Calculated properties

Calculations on InSbO₄ [P2₁/c, #14] with DFT-r2SCAN yield an average LO phonon energy of 67 meV. With DFT-r2SCAN, we obtain for Sr₃P₁₄ [P2₁/c, #14] an average LO phonon energy of 15 meV. Calculations on DyVO4 [I41/a] with DFT-r2SCAN yield an average LO phonon energy of 63 meV. Calculations on ordered Ba₀.₇₅Ca₀.₂₅F₂ [I4/mmm, #139] with DFT-r2SCAN yield an average LO phonon energy of 45 meV. Calculations on SrLaInO₄ [Pca2₁, #29] with DFT-r2SCAN yield an average LO phonon energy of 59 meV.